DFT (r2SCAN) gives Sb3Si3Ti10 in P-62m a states at Fermi level with spin-orbit coupling of 0.76 per eV per atom.
DFT (r2SCAN) predicts that ErPdTl in P-62m has a states at Fermi level with spin-orbit coupling of 0.71 per eV per atom.
DFT (r2SCAN) gives Au8YZn4 in I4/mmm a states at Fermi level with spin-orbit coupling of 0.32 per eV per atom.
DFT (r2SCAN) predicts that Ge3Ir4La2Zn in P-4m2 has a states at Fermi level with spin-orbit coupling of 0.59 per eV per atom.
DFT (r2SCAN) predicts that Y2TiPt3Ge4 in P-4m2 has a states at Fermi level with spin-orbit coupling of 0.38 per eV per atom.
DFT (r2SCAN) predicts that Pt12Sn3Zn in P4/mmm has a states at Fermi level with spin-orbit coupling of 0.37 per eV per atom.
DFT (r2SCAN) predicts that H3Pu2Se in P63/mmc has a states at Fermi level with spin-orbit coupling of 0.74 per eV per atom.
DFT (r2SCAN) gives Zr6FeSn2 in P-62m a states at Fermi level with spin-orbit coupling of 0.96 per eV per atom.
DFT (r2SCAN) predicts that Al2Ir2Mn2TaZr in P-4m2 has a states at Fermi level with spin-orbit coupling of 0.57 per eV per atom and a cohesive energy with spin-orbit coupling of 5.56 eV/atom.
DFT (r2SCAN) gives AuRh3Sc4 in P4/mmm a states at Fermi level with spin-orbit coupling of 0.35 per eV per atom.
DFT (r2SCAN) gives CaIr2Sb2 in P4/nmm a states at Fermi level with spin-orbit coupling of 0.42 per eV per atom.
DFT (r2SCAN) predicts that HfVGa in Imma has a states at Fermi level with spin-orbit coupling of 0.60 per eV per atom.
r2SCAN+rVV10 predicts that K2LiPa3S8 in Cm has a states at Fermi level with spin-orbit coupling of 0.35 per eV per atom.
DFT (r2SCAN) predicts that Ca3GaSn12 in P4/mmm has a states at Fermi level with spin-orbit coupling of 0.39 per eV per atom.
r2SCAN+rVV10 gives AgAu2InTe4 in I-42m a states at Fermi level with spin-orbit coupling of 0.56 per eV per atom.
r2SCAN+rVV10 gives LaY2ScBi4 in P2/m a states at Fermi level with spin-orbit coupling of 0.16 per eV per atom.